First-principles data

Compound, Space group, Functional, Calculated band gap [eV]
Au2S (aurous sulfide), "Pn-3m, cubic", HSE06@PBE, 2.7